AgAlCd₂S₄ (I-42m) by r2SCAN => ∂Pa/∂T at constant strain at 300 K 1.1 MPa/K, compressive thermal stress along b per unit temperature rise in a fixed cell at 300 K 1.1 MPa/K, thermal pressure coefficient along the c axis at 300 K 0.86 MPa/K
ruthenium sesquisilicide(100) (Pbcn), terminated by a half-occupied layer of Si over Si and 2 Ru by r2SCAN => workfunction 4.88 eV
LaCuZr2N4 (Cmcm) by r2SCAN => La 5d orbital occupancy per atom 1.5, lanthanum 5d band centre (filled states only, valence band top at zero) -3.32 eV, La 4f orbital occupancy per atom 0.3, lanthanum 4f band centre (filled states only, valence band top at zero) -2.14 eV, Cu 3d orbital occupancy per atom 9.4, copper 3d band centre (filled states only, valence band top at zero) -2.96 eV
NaAg2SbCl8 (P-1) by r2SCAN+rVV10 shifted to the HSE06 gap => static refractive index n(0) 2.15, optical permittivity ε_opt 4.64, refractive index at a wavelength of 589 nm 2.30, long-wavelength birefringence 0.211, birefringence value (Δn) at λ = 589 nm 1.046, photon energy at which the direct absorption coefficient reaches 1 μm⁻¹ 1.56 eV
Ba₂IrNZn (P4/mmm) by r2SCAN+rVV10 => volume-normalised absorption cross-section of a small spherical particle in water over 400–700 nm 25 μm²/μm³, volume-normalised absorption cross-section of a small spherical particle in water over 700–1350 nm 11 μm²/μm³
yttrium oxytelluride (Fddd) by r2SCAN => electric field gradient Vzz at Y 12.6 ×10²¹ V/m², Y quadrupolar asymmetry parameter ηQ 0.66, electric field gradient Vzz at O -1.33 ×10²¹ V/m², O quadrupolar asymmetry parameter ηQ 0.87, size of the O NMR quadrupolar coupling CQ 0.823 MHz, highest nuclear quadrupole resonance frequency of oxygen 0.222 MHz
amorphous Ta2O5, Lu on Ta's site, mean over sites by HSE06 (remark: this method failed its lab check; a learned potential made the glass) => (-1/0) defect level above the top of the valence band 2.31 eV, (-1/0) defect level below the bottom of the conduction band 2.58 eV, (-2/-1) defect level above the top of the valence band 1.45 eV, (-2/-1) defect level below the bottom of the conduction band 3.43 eV, (-2/0) defect level above the top of the valence band 1.88 eV, (-2/0) defect level below the bottom of the conduction band 3.00 eV
Sc2Te3 (P-31c), holes by r2SCAN + SOC (remark: The undoped crystal's own electrons and holes change the coefficient by 10 μV/K or more up to 10¹⁸ per cm³ at 300 K, up to 10¹⁹ at 600 K and up to 10²⁰ at 900 K, and the second set's often at heavier doping and lower temperature too. Those values hang on the gap, and on giving electrons and holes the same relaxation time. r2SCAN usually makes a gap too narrow. HSE06 gives these bands a gap of 0.54 eV) => peak τ-scaled power factor σS²/τ at 300 K 3.3 ×10¹⁰ W/(m K² s), peak τ-scaled power factor σS²/τ at 600 K 9.3 ×10¹⁰ W/(m K² s), peak τ-scaled power factor σS²/τ at 900 K 16 ×10¹⁰ W/(m K² s)
TaIrSi (F-43m) by PBEsol => lowest zone-centre optic mode frequency (negative when imaginary) 202.3 cm-1, mean clamped-ion dielectric constant 17.71, average κL at 300 K 53.31 W/(m K), average lattice thermal conductivity of the isotopically pure crystal at 300 K 53.84 W/(m K), orientationally averaged refractive index in the long-wavelength limit 4.209, refractive index difference ne − no 0.000
CoCrRuSi (F-43m) by r2SCAN (remark: metallic, and in good metals electrons carry most of the heat) => K/μ 2.78, longitudinal sound velocity 6.65 km/s, transverse sound velocity 3.28 km/s, Debye sound velocity vD 3.68 km/s, TD 480 K, minimum lattice thermal conductivity 1.4 W/(m K)
CoRu₇ (Fm-3m), +1.6% biaxial strain in the (001) plane, other dimensions held by TASK => computed band gap 0.00 eV
BiPt₁₀Y (Pmmm) by r2SCAN => Re εr at 633 nm wavelength -7.1, absorptive part ε2 of the complex permittivity for 633 nm light 24
chalcopyrite GaSb₀.₅As₀.₅ by r2SCAN+rVV10 => % change in a per 1% change in cell volume 0.34, percent change in lattice parameter c per 1% change in volume 0.33
palladosilicide (palladium silicide) by HSE06 => lowest zone-centre optic mode frequency (negative when imaginary) 41.99 cm-1
BPt₆SbSr₂ (R-3m) by r2SCAN => average Bader volume of Sr 17.7 Å3, average Bader volume of Pt 22.1 Å3, average Bader volume of B 5.4 Å3, average Bader volume of Sb 20.2 Å3
a-Zn₂₀Sn₂₀O₆₀ (at.%), Y substituting for Sn by HSE06 (remark: this method missed its lab check; a learned potential made the glass) => site-to-site standard deviation of the vertical transition level (0 → -1) relative to the valence band maximum 0.26 eV